First-principles data

According to DFT-r2SCAN, AgSr2F6 in P-1 has a single-crystal elastic constant C45 of 6.3 GPa, a single-crystal elastic constant C46 of -2.4 GPa and a single-crystal elastic constant C56 of -1.1 GPa.

At the DFT-r2SCAN level, Ag2CaSi2 in I4/mmm shows a single-crystal elastic constant C11 of 143 GPa, a single-crystal elastic constant C12 of 39.1 GPa, a single-crystal elastic constant C13 of 61.7 GPa, a single-crystal elastic constant C33 of 153 GPa, a single-crystal elastic constant C44 of 49.0 GPa and a single-crystal elastic constant C66 of 34.9 GPa.

At the DFT-r2SCAN level, Ga3MgY in Cmcm shows a single-crystal elastic constant C44 of 52.1 GPa, a single-crystal elastic constant C55 of 45.4 GPa and a single-crystal elastic constant C66 of 31.2 GPa.

At the r2SCAN+rVV10 level, Sr4GeTe5 in I4 shows a single-crystal elastic constant C11 of 83.1 GPa, a single-crystal elastic constant C12 of 18.1 GPa, a single-crystal elastic constant C13 of 9.3 GPa, a single-crystal elastic constant C33 of 84.0 GPa, a single-crystal elastic constant C44 of 12.3 GPa and a single-crystal elastic constant C66 of 25.0 GPa.

At the DFT-r2SCAN level, GaP3O9 in Cc shows a single-crystal elastic constant C44 of 47.9 GPa, a single-crystal elastic constant C55 of 56.4 GPa, a single-crystal elastic constant C66 of 68.3 GPa, a single-crystal elastic constant C15 of -15.4 GPa, a single-crystal elastic constant C25 of -5.8 GPa and a single-crystal elastic constant C35 of -5.6 GPa.

According to r2SCAN+U, V2O3F in Cmcm has a single-crystal elastic constant C44 of 90.4 GPa, a single-crystal elastic constant C55 of 91.1 GPa and a single-crystal elastic constant C66 of 40.4 GPa.

According to DFT-r2SCAN, Ga2Ni4LaCa2 in C2/m has a single-crystal elastic constant C46 of 10.7 GPa.

According to DFT-r2SCAN, IrNi3Co2 in Cmmm has a single-crystal elastic constant C44 of 151 GPa, a single-crystal elastic constant C55 of 134 GPa and a single-crystal elastic constant C66 of 178 GPa.

According to r2SCAN+U, PtNi3Ag3O8 in C2/m has a single-crystal elastic constant C46 of 0.5 GPa.

According to DFT-r2SCAN, full-Heusler MnCo2Ge has a single-crystal elastic constant C11 of 305 GPa, a single-crystal elastic constant C12 of 166 GPa and a single-crystal elastic constant C44 of 145 GPa.

According to r2SCAN+rVV10, C28H8F10S4 in P-1 has a single-crystal elastic constant C11 of 22.6 GPa, a single-crystal elastic constant C12 of 11.5 GPa, a single-crystal elastic constant C13 of 15.2 GPa, a single-crystal elastic constant C22 of 17.6 GPa, a single-crystal elastic constant C23 of 11.5 GPa and a single-crystal elastic constant C33 of 51.0 GPa.

According to DFT-r2SCAN, Hf4SbAsP2 in P-6m2 has a single-crystal elastic constant C11 of 208 GPa, a single-crystal elastic constant C12 of 88.5 GPa, a single-crystal elastic constant C13 of 101 GPa, a single-crystal elastic constant C33 of 238 GPa and a single-crystal elastic constant C44 of 126 GPa.

According to DFT-r2SCAN, InZn4Y5 in P4/mmm has a single-crystal elastic constant C11 of 100 GPa, a single-crystal elastic constant C12 of 45.4 GPa, a single-crystal elastic constant C13 of 49.9 GPa, a single-crystal elastic constant C33 of 96.2 GPa, a single-crystal elastic constant C44 of 52.4 GPa and a single-crystal elastic constant C66 of 50.9 GPa.

According to DFT-r2SCAN, Nb4TaC4 in I4/m has a single-crystal elastic constant C16 of 28.3 GPa.

At the DFT-r2SCAN level, Na5SiP3 in P2_1/c shows a single-crystal elastic constant C46 of -1.1 GPa.

At the DFT-r2SCAN level, VTe4O12 in P1 shows a single-crystal elastic constant C44 of 34.9 GPa, a single-crystal elastic constant C55 of 34.5 GPa, a single-crystal elastic constant C66 of 60.5 GPa, a single-crystal elastic constant C14 of -2.5 GPa, a single-crystal elastic constant C15 of 1.9 GPa and a single-crystal elastic constant C16 of -6.7 GPa.

According to r2SCAN+rVV10, AuTe2S in P-1 has a single-crystal elastic constant C45 of 2.7 GPa, a single-crystal elastic constant C46 of 0.3 GPa and a single-crystal elastic constant C56 of -6.4 GPa.

At the r2SCAN+rVV10 level, AgPdTe4 in C2/m shows a single-crystal elastic constant C44 of 12.4 GPa, a single-crystal elastic constant C55 of 18.5 GPa, a single-crystal elastic constant C66 of 40.4 GPa, a single-crystal elastic constant C15 of -1.7 GPa, a single-crystal elastic constant C25 of -0.2 GPa and a single-crystal elastic constant C35 of -0.4 GPa.

According to DFT-r2SCAN, SnCu2Sr2 in Immm has a single-crystal elastic constant C11 of 90.9 GPa, a single-crystal elastic constant C12 of 31.4 GPa, a single-crystal elastic constant C13 of 31.5 GPa, a single-crystal elastic constant C22 of 70.7 GPa, a single-crystal elastic constant C23 of 35.6 GPa and a single-crystal elastic constant C33 of 72.6 GPa.

According to r2SCAN+rVV10, C7H8N4S in P2_1 has a single-crystal elastic constant C44 of 8.5 GPa, a single-crystal elastic constant C55 of 7.5 GPa, a single-crystal elastic constant C66 of 11.8 GPa, a single-crystal elastic constant C15 of 0.8 GPa, a single-crystal elastic constant C25 of -0.9 GPa and a single-crystal elastic constant C35 of 4.6 GPa.

At the DFT-r2SCAN level, Pt2La3Ge4 in C2/m shows a single-crystal elastic constant C46 of -0.8 GPa.

At the DFT-r2SCAN level, Ba3MgTiWO9 in P63mc shows a single-crystal elastic constant C11 of 216 GPa, a single-crystal elastic constant C12 of 79.2 GPa, a single-crystal elastic constant C13 of 60.3 GPa, a single-crystal elastic constant C33 of 244 GPa and a single-crystal elastic constant C44 of 51.3 GPa.

At the r2SCAN+rVV10 level, Bi4TeS5 in C2/m shows a single-crystal elastic constant C46 of -6.4 GPa.

At the r2SCAN+rVV10 level, O2PdF5 in P1 shows a single-crystal elastic constant C11 of 146 GPa, a single-crystal elastic constant C12 of 6.8 GPa, a single-crystal elastic constant C13 of 7.5 GPa, a single-crystal elastic constant C22 of 38.1 GPa, a single-crystal elastic constant C23 of 15.2 GPa and a single-crystal elastic constant C33 of 40.6 GPa.